Computed values

formula  space group  system  theory  remark  result
Al4SnSe7  Pc  Fe at the Al position, 2a position with (x, y, z) = (0.5, 0.07, 0.0)  HSE  -  transition level above valence band (0/-1) 0.99 eV; transition level below conduction band (0/-1) 2.22 eV; transition level above valence band (-1/-2) 3.18 eV; transition level below conduction band (-1/-2) 0.03 eV
Cu2MgTiS4  I-42m  Al on Mg's site  HSE  further charges may be stable  transition level above valence band (+1/0) 1.26 eV; transition level below conduction band (+1/0) 0.69 eV
CdZnSe2  P-4m2  Se antisite on the Cd site  HSE  further charges may be stable  transition level above valence band (+2/+1) 0.10 eV; transition level below conduction band (+2/+1) 1.74 eV; transition level above valence band (+1/0) 0.44 eV; transition level below conduction band (+1/0) 1.40 eV; transition level above valence band (0/-2) 1.77 eV; transition level below conduction band (0/-2) 0.07 eV
KSi2P3  C2/c  Dy on K's site, site 8f at 0.17 0.44 0.43  r²SCAN with HSE06 band edges  further charges may be stable; 4f levels left out  transition level above valence band (+2/+1) 1.62 eV; transition level below conduction band (+2/+1) 0.06 eV
Aurivillius-phase SrBi2Ta2O9  Cmc2_1  Ta vacancy  HSE  -  transition level above valence band (+1/0) 0.54 eV; transition level below conduction band (+1/0) 3.23 eV; transition level above valence band (0/-1) 1.36 eV; transition level below conduction band (0/-1) 2.41 eV; transition level above valence band (-1/-2) 1.55 eV; transition level below conduction band (-1/-2) 2.22 eV
Nb2O2(Se2O5)(SeO3)2  Pc  O self-interstitial  HSE  further charges may be stable  transition level above valence band (0/-2) 2.30 eV; transition level below conduction band (0/-2) 1.41 eV
feldspar-type SrGa2Si2O8  -  Cr at the Ga position, at (0.13, 0.07, 0.88), Wyckoff 8f  r²SCAN with HSE06 band edges  -  transition level above valence band (0/-1) 4.64 eV; transition level below conduction band (0/-1) 1.22 eV; transition level above valence band (-1/-2) 5.59 eV; transition level below conduction band (-1/-2) 0.27 eV
chalcopyrite MgSiP2  -  P antisite on the Si site  r²SCAN with HSE06 band edges  further charges may be stable  transition level above valence band (+1/-1) 1.95 eV; transition level below conduction band (+1/-1) 0.05 eV
Li2SnSe3  Cc  Se self-interstitial  DD-RSH-CAM  -  transition level above valence band (+2/+1) 1.00 eV; transition level below conduction band (+2/+1) 1.88 eV; transition level above valence band (+1/0) 1.26 eV; transition level below conduction band (+1/0) 1.62 eV; transition level above valence band (0/-2) 2.69 eV; transition level below conduction band (0/-2) 0.19 eV
In2TeO6  P321  Te vacancy, 1a position with (x, y, z) = (0, 0, 0)  HSE  -  transition level above valence band (+1/0) 1.96 eV; transition level below conduction band (+1/0) 1.12 eV; transition level above valence band (0/-2) 2.92 eV; transition level below conduction band (0/-2) 0.16 eV
Mg2SnSiP4  I-4  Mg vacancy, site 2c at 0 0.5 0.25  DD-RSH-CAM  further charges may be stable  transition level above valence band (+4/+3) 0.21 eV; transition level below conduction band (+4/+3) 2.29 eV; transition level above valence band (+3/+2) 0.22 eV; transition level below conduction band (+3/+2) 2.27 eV; transition level above valence band (+2/-1) 0.96 eV; transition level below conduction band (+2/-1) 1.53 eV
Rb3Pr3P4S16  P-1  interstitial S  r²SCAN+rVV10 with HSE06 band edges  4f levels left out  transition level above valence band (+2/+1) 0.31 eV; transition level below conduction band (+2/+1) 2.96 eV; transition level above valence band (+1/0) 0.71 eV; transition level below conduction band (+1/0) 2.56 eV; transition level above valence band (0/-2) 2.87 eV; transition level below conduction band (0/-2) 0.40 eV
BiBO3  P2_1/c  O self-interstitial  r²SCAN with HSE06 band edges  further charges may be stable  transition level above valence band (-1/-2) 1.31 eV; transition level below conduction band (-1/-2) 3.12 eV
AlN  -  N vacancy adjacent to Ca at the Al position  r²SCAN  at or just beyond a band edge in HSE06  transition level above valence band (-2/-3) 5.31 eV
palmierite-type Ba3(PO4)2  -  O self-interstitial  r²SCAN with HSE06 band edges  -  transition level above valence band (+2/+1) 0.32 eV; transition level below conduction band (+2/+1) 6.68 eV; transition level above valence band (+1/0) 1.11 eV; transition level below conduction band (+1/0) 5.89 eV; transition level above valence band (0/-1) 3.24 eV; transition level below conduction band (0/-1) 3.76 eV
RbCdCl3  Pnma  Tm at the Cd position  DD-RSH-CAM  further charges may be stable; 4f levels left out  transition level above valence band (+1/-1) 6.06 eV; transition level below conduction band (+1/-1) 1.00 eV